Calculated properties

formula, space group, system, theory, volume per atom [A^3/atom]
ZrCo2P2, P-3m1, uniaxially strained by +3% along [11-20], PBEsol, 13.8